Computed values

Calculations on AlAs₃GaIn₂P (No. 8) with DFT (r2SCAN) yield a unit-cell volume of 397.3 Å³ and a number of formula units Z of 2. With hybrid DFT (HSE06), we obtain for GeOs₂P₂S (No. 6) a unit-cell volume (Z = 1) of 90.78 Å³. With DFT (LDA), we obtain for Al2SbBi (R3m) a unit-cell volume (hexagonal axes, Z = 3) of 359.9 Å³. Calculations on HgTaS2 (P-6m2) with DFT (r2SCAN) yield a unit-cell volume (Z = 1) of 87.60 Å³. Calculations on As₂PdRbTa (No. 119) with r2SCAN+rVV10 yield a unit-cell volume of 242.8 Å³ and a number of atoms in the cell of 10. Calculations on FeHf₂In (No. 123) with PET-OMat-S (machine-learned potential) yield a unit-cell volume of 75.29 Å³ and a number of atoms in the cell of 4. Calculations on CsCl-type MnZn with DFT (r2SCAN) yield a unit-cell volume (2 atoms) of 28.18 Å³. With DFT (r2SCAN), we obtain for Ba₄O₁₂Ti₃Zr (No. 107) a unit-cell volume of 534.8 Å³, a number of formula units Z of 2 and a volume per atom of 13.37 Å³. Calculations on Ti4Cu3Ga2 (C2/m) with DFT (r2SCAN) yield a unit-cell volume of 261.7 Å³ and a number of atoms in the cell of 18. With DFT (r2SCAN), we obtain for cubic antiperovskite Ba₃OSn a unit-cell volume (5 atoms) of 163.6 Å³ and a volume per atom of 32.73 Å³. With DFT (PBEsol), we obtain for PbSTe₃Zn₃ (No. 160) a unit-cell volume (hexagonal axes, Z = 3) of 692.7 Å³. With DFT (r2SCAN), we obtain for MgMn₄S₈Zn (No. 119) a unit-cell volume (28 atoms) of 525.8 Å³. With DFT (r2SCAN), we obtain for IrLa₂Te (No. 166) a unit-cell volume (hexagonal axes, Z = 3) of 364.3 Å³. Calculations on Ge₂O₈SiZr (No. 47) with DFT (r2SCAN) yield a unit-cell volume of 119.4 Å³, a number of formula units Z of 1 and a volume per atom of 9.947 Å³. With DFT (r2SCAN), we obtain for AlNaS₃SeZn₂ (No. 8) a unit-cell volume of 348.9 Å³ and a number of atoms in the cell of 16. Calculations on Ag₂CoFe (No. 129) with DFT (r2SCAN) yield a unit-cell volume of 572.4 Å³ and a number of atoms in the cell of 40. With DFT (r2SCAN), we obtain for ScSi2O6 (P-1) a unit-cell volume of 436.0 Å³, a number of atoms in the cell of 36 and a volume per atom of 12.11 Å³. Calculations on Ca₂In₄OS₇ (No. 160) with DFT (PBEsol) yield a unit-cell volume (hexagonal axes, 42 atoms) of 951.1 Å³. With DFT (PBEsol), we obtain for Ga7N2P4As (R3m) a unit-cell volume (hexagonal axes, 42 atoms) of 750.6 Å³. With MACE-MPA-0 (machine-learned potential), we obtain for CaOTeZn (No. 186) a unit-cell volume of 175.0 Å³ and a number of formula units Z of 2. With DFT (r2SCAN), we obtain for MoTa₄V (No. 38) a unit-cell volume (12 atoms) of 202.5 Å³. Calculations on Ag2Te (P21/c) with DFT (PBE) yield a unit-cell volume (Z = 4) of 312.8 Å³ and a volume per atom of 26.07 Å³. Calculations on B₄Os₄Y (No. 86) with DFT (PBE) yield a unit-cell volume (Z = 2) of 228.8 Å³ and a volume per atom of 12.71 Å³. Calculations on zinc-blende gallium mononitride (No. 216) with OFR2 yield a unit-cell volume (8 atoms) of 91.68 Å³.